DFT results

- monoclinic YScIn2Te4 (P2/m, monoclinic): r2SCAN+rVV10 energy above hull 27 meV/atom, cohesive energy 4.04 eV/atom, states at Fermi level 0.07 per eV per atom, unenhanced Sommerfeld coefficient 1.28 mJ/(mol K²), density 5.73 g/cm³, formation energy with spin-orbit coupling -1.049 eV/atom
- cubic Hf3Te (Pm-3n, cubic): PBEsol lowest optical phonon at the zone centre (negative if imaginary) 77.01 cm⁻¹, mean linear thermal expansion coefficient at 300 K 12.49 10⁻⁶/K, mean Grüneisen parameter at 300 K 2.188, heat capacity at constant pressure at 300 K 103.16 J/(mol K), entropy at 298.15 K 182.72 J/(mol K)